Computed values

rhombohedral molybdenum disulfide (0001) covered by SiC2N4(111) by r2SCAN+rVV10 -> shortest distance across 2.33 Å